Simulation summary

We ran r2SCAN meta-GGA on TiCaTeO6 (space group P312) and found that its CV at 50 K is 20.7 J/(mol K), its CV at 100 K is 61.2 J/(mol K), its CV at 200 K is 125.1 J/(mol K), its CV at 298 K is 163.8 J/(mol K), its CV at 600 K is 205.2 J/(mol K) and its CV at 1000 K is 216.9 J/(mol K).
When double perovskite TaLa2LiO6 is calculated with r2SCAN meta-GGA, the CV at 50 K is 39 J/(mol K), the CV at 100 K is 93 J/(mol K), the CV at 200 K is 166 J/(mol K), the CV at 298 K is 201 J/(mol K), the CV at 600 K is 235 J/(mol K) and the CV at 1000 K is 244 J/(mol K).